DFT results

Si–Al–Zr–O glass (15 at.% Si, 14.3 at.% Al, 6.4 at.% Zr and 64.3 at.% O) by r²SCAN+rVV10 (remark: a learned potential made the glass) -> density 3.04 g/cm³
tetragonal Mn-Fe-Zn compound MnFe₂Zn (P4/mmm, #123) by r²SCAN -> density 7.45 g/cm³
trigonal SrMoF₆ (strontium molybdenum fluoride) (P312, #149) by r²SCAN+U -> density 3.66 g/cm³
monoclinic ZnVO₃ (zinc vanadium oxide) (C2/c, #15) by r²SCAN+U -> density 5.06 g/cm³, energy above competing phases 29 meV/atom